* ScAg2Al in Fm-3m: DFT-r2SCAN scandium 3d occupation number per atom 2.0, occupied Sc 3d band centre relative to EF -2.06 eV, silver 4d occupation number per atom 9.7, occupied Ag 4d band centre relative to EF -5.52 eV, aluminum 3p occupation number per atom 2.9, occupied Al 3p band centre relative to EF -2.79 eV
* Pt4AgZn8 in Pmm2: DFT-r2SCAN intensity reflection coefficient at 450 nm 54 %, intensity reflection coefficient at 550 nm 61 %, intensity reflection coefficient at 633 nm 65 %, intensity reflection coefficient at 650 nm 66 %